1. orthorhombic ScAlN2(010) [wurtzite (10-10)] on cubic Si(100), fit 4: r2SCAN+rVV10 shortest interatomic distance across the interface 1.79 angstrom, interfacial dipole -2.96 eV
2. amorphous Sr0.6Be0.4O1 on GaN: r²SCAN (remark: a learned potential made the glass) dielectric layer mass density 3.957 g/cm^3, optical dielectric constant of the insulator 3.053
3. K3Sc2Te6U (C2/m): HSE calculated band gap 1.3 eV
4. In5NaTe8 (I-4m2): r2SCAN+rVV10 enthalpy of formation -0.5 eV atom⁻¹
5. AlGaN2 (P3m1): GGA-PBEsol relative total energy (R3m phase taken as zero) -10.60 meV atom⁻¹
6. AlPd2Y (P63/mmc): r²SCAN reflectance trough wavelength 490 nm, reflectivity at the dip wavelength 27 %
7. Mg5PtRh4 (P4/mmm): r²SCAN L* (CIELAB colour) 82, color coordinate a* 1, b* 5, CIELAB chroma C* 5
8. CrMo2O6 (P42/mnm): HSE calculated direct band gap 1.16 eV, theoretical density 5.98 g/cm^3
9. IrKSe2 (P-3m1): GGA-PBEsol (remark: doubtful) mean clamped-ion dielectric constant 10.36, static refractive index n(0) averaged over directions 3.219
10. WMo6 (R-3m): HSE volume 15 Å^3/atom
11. alpha-silicon nitride (P31c): r²SCAN net spin moment 0.0 μB/atom
12. AlGeSrZn2 (Imm2): r²SCAN Zn–Ge nearest-neighbor distance 2.55 angstrom, NN Zn–Zn separation 2.55 angstrom, Zn–Al nearest-neighbor distance 2.59 angstrom, Sr–Ge nearest-neighbor distance 3.24 angstrom
13. GaMo4Se4S4 (F-43m): r2SCAN shifted to the HSE06 gap RI (long-wavelength limit) 3.33, optical dielectric constant 11.1, real part of the complex refractive index at 589 nm 3.77, photon energy at which the direct absorption coefficient reaches 1 μm⁻¹ 1.00 eV, calculated absorption onset relative to the band gap 0.01 eV, photon energy at which the direct absorption coefficient reaches 10 μm⁻¹ 1.25 eV
14. (100)-oriented ζ-niobia surface, terminated by O over Nb, from the bulk band edges: r²SCAN CBM depth below vacuum 4.9 eV [experiment: Nb2O5 (phase not stated): surface electron affinity 4.25 eV (from conduction band minimum versus vacuum)]
15. BaSrMg2F8 (I-4): r²SCAN (remark: signs depend on the cell's orientation) Pockels coefficient r51 0.37 pm/V, Pockels coefficient r13 0.21 pm/V, Pockels coefficient r41 0.05 pm/V, Pockels coefficient r63 0.04 pm/V
16. Ag3Cu (Pmm2): GGA-PBEsol lowest zone-centre optic mode frequency (negative when imaginary) 75.15 1/cm, λ 0.198, 300 K electron mean free path 30.01 nm